r2SCAN+U+rVV10 predicts that InVBr3 [Pnma] has a unit-cell volume (Z = 4) of 551.4 Å³.
DFT (PBEsol) predicts that GaWCN [P3m1] has a conventional cell volume (Z = 1) of 48.38 Å³.
MS2 gives Fe3AlB [Pm-3m] (remark: doubtful) a unit cell volume (5 atoms) of 54.04 Å³.
r2SCAN+rVV10 gives ZnGaSnAs3 [P21] a cell volume V (24 atoms) of 579.4 Å³.
DFT (PBEsol) gives Ag4Sn [Ccce] a unit cell volume of 394.9 Å³ and a number of atoms in the cell of 20.
DFT (r2SCAN) predicts that Li3ClI2 [Imm2] has a cell volume V of 339.8 Å³ and a number of formula units Z of 2.
DFT (r2SCAN) predicts that PbSrHf2O6 [P4/mmm] has a conventional cell volume (10 atoms) of 139.1 Å³.
r2SCAN+rVV10 gives ZnTi2GeS6 [Pnma] a volume of the conventional unit cell of 1582 Å³ and a number of formula units Z of 8.
DFT (PBEsol) predicts that merenskyite (palladium ditelluride) has a volume of the unit cell of 71.74 Å³ and a number of formula units Z of 1.
DFT (r2SCAN) predicts that HfTi2Ni4As4 [Pm] has a volume of the conventional unit cell (Z = 1) of 164.8 Å³.
PBEsol+SOC gives Pd3Cu [Pm-3m] a volume of the conventional unit cell of 55.23 Å³ and a number of formula units Z of 1.
DFT (r2SCAN) predicts that K2CdCl4 [C2/m] has a unit cell volume of 379.3 Å³ and a number of formula units Z of 2.
MACE-MPA-0 (machine-learned potential) gives alpha-GeTe [R3m] a unit cell volume (hexagonal axes, Z = 3) of 171.5 Å³.
r2SCAN+rVV10 gives rock-salt calcium monoselenide [Fm-3m] a unit cell volume (8 atoms) of 207.5 Å³.
DFT (r2SCAN) predicts that Sc2Mn5 [C2] has a unit-cell volume (Z = 14) of 1617 Å³ and a volume per atom of 16.50 Å³.
PBEsol+D3(BJ) gives Li6NBr3 [I4/m] a cell volume (20 atoms) of 325.1 Å³.
DFT (r2SCAN) gives Ca9Sn3O [P4/mmm] a unit cell volume of 360.9 Å³, a number of atoms in the cell of 13 and a volume per atom of 27.76 Å³.
DFT (PBEsol) predicts that EuSrVO4 [I4mm] has a conventional cell volume (14 atoms) of 177.1 Å³.
DFT (PBEsol) gives EuAuGe [P-6m2] a cell volume V of 65.13 Å³ and a number of formula units Z of 1.
rev-vdW-DF2 gives In4TeSeS2 [P1] a unit cell volume of 481.8 Å³ and a number of atoms in the cell of 16.
DFT (r2SCAN) gives CuPd5Se8 [C2/m] a unit cell volume (28 atoms) of 547.4 Å³.
SCAN gives WMoIrPt [Pmm2] a unit-cell volume of 58.04 Å³, a number of formula units Z of 1 and a volume per atom of 14.51 Å³.
DFT (r2SCAN) gives YAlTe2Cl2 [P2/c] a volume of the unit cell of 404.2 Å³, a number of formula units Z of 2 and a volume per atom of 33.68 Å³.
r2SCAN+rVV10 predicts that NbRuNiAl [F-43m] has a unit cell volume of 225.2 Å³ and a number of formula units Z of 4.